Fe5Al3 (Cmmm), -1.5% [001] uniaxial strain by WC → N(E) within ~0.2 eV of E_F 0.918 states/eV per atom, spin polarization P close to the Fermi level -35.95 %, maximum local spin moment 1.966 μB
Zr3PdPt2In2Al (Amm2) by DFT (r2SCAN) → C11 180 GPa, C12 109 GPa, C13 126 GPa, C22 246 GPa, C23 95.0 GPa, C33 238 GPa
Hf4FeZn (P4/mcc) by DFT (r2SCAN) → Hf–Fe nearest-neighbor distance 2.63 angstrom, nearest-neighbour Zn–Zn distance 2.79 angstrom
BaCuScSeS2 (Cmcm) by DFT (r2SCAN) → electron effective mass 0.81 m_e
LaYSiS5 (P2_1/c) by r2SCAN+rVV10 → E_form -1.89 eV/atom
Ni(111) (Fm-3m)/TaNi3(001) (Pmmn) stack by r2SCAN+rVV10 → ideal work of separation (W_sep) 4.71 J/m², d_min (film–substrate) 2.36 angstrom, V_CPD -0.00563 eV
TaCo2Ni (P4/mmm) by DFT (r2SCAN) → d(log moment)/d(log volume) 1.90, bulk modulus −V(∂P/∂V) 250 GPa
Co8Ru (I4/mmm) by DFT-PBEsol → wavenumber of the lowest-lying optical phonon at the Brillouin zone centre (negative if imaginary) 155.2 cm-1